With OFR2, we obtain for AlInN3Sc (space group P3m1) (biaxial ε_∥ = +1%, (0001) plane) a calculated bandgap energy of 1.83 eV.

With GGA-PBEsol, we obtain for Cd6SSeTe4 (space group Cm) a calculated bandgap energy of 0.73 eV.

With HSE, we obtain for Sr(OH)I·4H2O (space group P-1) a calculated bandgap energy of 4.61 eV.

With HSE, we obtain for CuGaP4Si2 (space group I-42m) a calculated bandgap energy of 1.22 eV.

With HSE, we obtain for tetragonal BaC2 (space group I4/mmm) a calculated bandgap energy of 2.82 eV.

With HSE, we obtain for BaPuF6 (space group Fm-3m) a calculated bandgap energy of 4.10 eV.

Calculations on C22H38N2O6S2 (space group P-1) with r2SCAN+rVV10 yield a calculated bandgap energy of 3.33 eV.

Calculations on rhombohedral BaTiO3 (space group R3m) with HSE yield a calculated bandgap energy of 3.96 eV. Measurements on BaTiO3 (P4mm) find a band gap of 3.3 eV (n-type).

Calculations on IrRu3 (space group Pmm2) with HISS yield a calculated bandgap energy of 0.00 eV.

With HSE, we obtain for β-bismuth tetratitanate ([010] axis strained uniaxially by +1%) a calculated bandgap energy of 3.55 eV. In the lab, unstrained Bi2Ti4O11 (monoclinic, C2/c) shows an optical gap of 3.24 eV (powder, UV-Vis diffuse reflectance).

Calculations on AgAlCaLa (space group F-43m) with r²SCAN yield a calculated bandgap energy of 0.00 eV.

With evGW0@r2SCAN, we obtain for the (111) surface of Rb2ZrBr6 (space group Fm-3m) (6.1 Å film) a calculated bandgap energy of 6.75 eV.

With B3PW91, we obtain for BrCu3I2 (space group Imm2) a calculated bandgap energy of 2.76 eV.

Calculations on Br5Cs4Tl (space group I4) (+1% (001) biaxial strain, out-of-plane dimension fixed) with LAK yield a calculated bandgap energy of 4.29 eV.

With HSE, we obtain for BaNiPF (space group P4/nmm) (+1.6% biaxial strain in the (001) plane) a calculated bandgap energy of 0.00 eV.

Calculations on the (100) surface of AgBGeO4 (space group I-4) (4.9 Å film) with HSE yield a calculated bandgap energy of 3.86 eV.

With HSE, we obtain for AgO4W (space group P2/c) a calculated bandgap energy of 1.32 eV.

With HSE, we obtain for Br8NaOs2 (space group P-1) a calculated bandgap energy of 0.89 eV.

Calculations on C3Nb2V4Zn3 (space group C2/c) with r²SCAN yield a calculated bandgap energy of 0.00 eV.

Calculations on 1T-hafnium diselenide (space group P-3m1) (under uniaxial strain of -2.4% in the [11-20] direction, other dimensions fixed) with rev-vdW-DF2 (remark: doubtful: two programs disagree under rev-vdW-DF2) yield a calculated bandgap energy of 0.13 eV. Experiment gives unstrained HfSe2 (P-3m1) a band gap of 1.13 eV.

With r2SCAN+rVV10, we obtain for InSc3Se4 (space group P4/mmm) a calculated bandgap energy of 0.00 eV.

With r²SCAN, we obtain for Au5Ba2Pd5 (space group Pmmm) a calculated bandgap energy of 0.00 eV.

With r2SCAN+rVV10, we obtain for Na3NpSc3Se8 (space group R-3m) a calculated bandgap energy of 1.40 eV.

Calculations on Sr2Cr2OSe2F2 (space group I4/mmm) (at 12 GPa) with r²SCAN yield a calculated bandgap energy of 0.00 eV.